Computed values

C10H10CuN6O6 [#2] by r²SCAN+rVV10 -> vibrational contribution to the entropy at 50 K 50 J/(mol K), vibrational contribution to the entropy at 100 K 135 J/(mol K), vibrational contribution to the entropy at 200 K 284 J/(mol K), vibrational contribution to the entropy at 298 K 406 J/(mol K), vibrational contribution to the entropy at 600 K 716 J/(mol K), vibrational contribution to the entropy at 1000 K 1026 J/(mol K)
Ca2Pd4Ge3Bi [#115] by DFT-r2SCAN -> energy above the convex hull 87 meV atom⁻¹, cohesive energy (E_coh) 4.08 eV per atom, density of states at the Fermi energy 0.41 per eV per atom, unrenormalised electronic heat capacity coefficient 9.7 mJ/(mol K²), mass density 7.65 g/cm3, formation energy E_f calculated with spin–orbit coupling (SOC) -0.617 eV per atom
Hf4SnGeN2 [P-6m2] by DFT-r2SCAN -> energy above the convex hull 127 meV atom⁻¹, cohesive energy (E_coh) 6.41 eV per atom, density of states at the Fermi energy 0.36 per eV per atom, unrenormalised electronic heat capacity coefficient 6.88 mJ/(mol K²), mass density 12.19 g/cm3, formation energy E_f calculated with spin–orbit coupling (SOC) -1.134 eV per atom
α-Rh2As by r²SCAN, harmonic -> r2SCAN first phonon gap ω_top/ω_bottom (no gap = 1) 1.08, E_ZPE (r2SCAN) 34.0 meV atom⁻¹, r2SCAN phonon entropy S_ph(298 K) 91.8 J/(mol K)
L21 TiMn2Si by DFT-r2SCAN -> energy above the convex hull 90 meV atom⁻¹, cohesive energy (E_coh) 4.36 eV per atom, density of states at the Fermi energy 0.64 per eV per atom, unrenormalised electronic heat capacity coefficient 6.00 mJ/(mol K²), mass density 6.49 g/cm3
CoMnTiHf [#216] by DFT-r2SCAN -> energy above the convex hull 85 meV atom⁻¹, cohesive energy (E_coh) 4.95 eV per atom, density of states at the Fermi energy 0.33 per eV per atom, unrenormalised electronic heat capacity coefficient 3.12 mJ/(mol K²), mass density 9.90 g/cm3, formation energy E_f calculated with spin–orbit coupling (SOC) -0.207 eV per atom
Ti2Zr2C3 [#12], shear strain of +4.5% between the [001] and [010] directions by PBEsol+DMFT -> electronic specific-heat coefficient γ 7.476 mJ/(mol K²)
TiSe [#62] by DFT-r2SCAN -> energy above the convex hull 13 meV atom⁻¹, cohesive energy (E_coh) 4.87 eV per atom, density of states at the Fermi energy 0.25 per eV per atom, unrenormalised electronic heat capacity coefficient 1.18 mJ/(mol K²), mass density 5.99 g/cm3
GaInSr [#12] by DFT-r2SCAN -> energy above the convex hull 55 meV atom⁻¹, cohesive energy (E_coh) 2.90 eV per atom, density of states at the Fermi energy 0.24 per eV per atom, unrenormalised electronic heat capacity coefficient 1.71 mJ/(mol K²), mass density 5.66 g/cm3
BeZnCuAg3Si2Se7S [#1] by a learned potential, harmonic, at constant volume, without any electrons' part, on a structure that the potential relaxed and DFT didn't -> MLIP harmonic C_V(298 K) 362 J/(mol K)
GaFe8Ti2Mg [#160] by DFT-r2SCAN -> energy above the convex hull 82 meV atom⁻¹, cohesive energy (E_coh) 4.35 eV per atom, density of states at the Fermi energy 0.58 per eV per atom, unrenormalised electronic heat capacity coefficient 16.4 mJ/(mol K²), mass density 6.74 g/cm3
LiSO3Cl [#12] by r²SCAN+rVV10 -> isochoric heat capacity C_V at T = 50 K 31.2 J/(mol K), isochoric heat capacity C_V at T = 100 K 52.2 J/(mol K), isochoric heat capacity C_V at T = 200 K 84.0 J/(mol K), isochoric heat capacity C_V at T = 298 K 103.8 J/(mol K), isochoric heat capacity C_V at T = 600 K 130.2 J/(mol K), isochoric heat capacity C_V at T = 1000 K 141.6 J/(mol K)